Computed values

compound & space group & functional & result \\
\hline
TiSnSi2O8 & P-4m2 & PBE+U & conventional cell volume (Z = 1) 264.5 Å³ \\
Rh3Sn & I4/mmm, No. 139 & DFT (PBE) & conventional cell volume (Z = 10) 618.8 Å³ \\
Nb6Cr & C2/m, No. 12 & DFT (r2SCAN) & conventional cell volume 238.7 Å³; number of formula units Z 2; volume per atom 17.05 Å³ \\
TiAu2 & I4/mmm, No. 139 & DFT (PBE) & conventional cell volume 103.3 Å³; number of atoms in the cell 6 \\